DFT results

At the r2SCAN level, rhombohedral NaRaSc(BO3)2 in R-3, no. 148 shows a hole eff. mass (ab plane) of 1.2 m_0.